yttrium iridium telluride Y3IrTe2 in P-3m1 / DFT (r2SCAN) / shear elastic modulus: 34 GPa / Young's modulus (Y): 85 GPa
AlInP2(001) [zincblende (100)] with a La2O2Se(01-11) overlayer / r2SCAN+rVV10 / work of separation: 0.86 J/m^2 / shortest film–substrate distance: 2.18 Å / interface dipole (ID): -0.82 eV
niobium vanadium oxide NbV3O8 in Cm / r2SCAN+U / elastic constant C11: 252 GPa / elastic constant C12: 112 GPa / elastic constant C13: 127 GPa / elastic constant C22: 304 GPa / elastic constant C23: 101 GPa / elastic constant C33: 263 GPa
platinum silver phosphide Pt5AgP in P4/mmm / DFT (r2SCAN) / net magnetization: 0.00 μB/atom
ε-bismuth trioxide, C_O center, Wyckoff site 8e at 0.13, 0.06, 0.83, growth conditions giving the lowest defect formation energy / r2SCAN with HSE06 band edges (remark: further charges may be stable) / charge-state +4 formation energy (E_F at the VB maximum): -4.69 eV / charge-state +3 formation energy (E_F at the VB maximum): -2.19 eV / charge-state +1 formation energy (E_F at the VB maximum): 2.55 eV / charge-state 0 formation energy (E_F at the VB maximum): 5.20 eV / charge-state -1 formation energy (E_F at the VB maximum): 7.48 eV
BaRu(BO3)2 in R-3 / DFT (r2SCAN) (remark: has imaginary modes; without LO-TO splitting) / maximum zone-center phonon frequency (no LO-TO splitting): 1190 1/cm
wurtzite aluminium nitride in P6_3mc, B_Al–Si_Al center / PBE0 / charge-state transition level (+2/+1) referenced to the VBM: 0.53 eV / charge-state transition level (+1/0) referenced to the VBM: 5.34 eV / charge-state transition level (0/-1) referenced to the VBM: 5.53 eV
intermetallic InSn5 in P-1 / DFT (r2SCAN) / shear elastic modulus: 22.8 GPa / Young's modulus (Y): 59.7 GPa / Poisson's ratio: 0.31 / density: 7.18 g/cm³ / bulk modulus: 51.3 GPa / elastic anisotropy index Aᵁ: 2.6